Calculated properties

Task: estimate the r²SCAN result for NpOS [P4/nmm].
Answer: field gradient Vzz (O) -0.60 ×10²¹ V/m², quadrupole coupling size (O) 0.371 MHz, highest NQR line (O) 0.111 MHz, field gradient Vzz (S) -3.45 ×10²¹ V/m² and field gradient's asymmetry (S) 0.11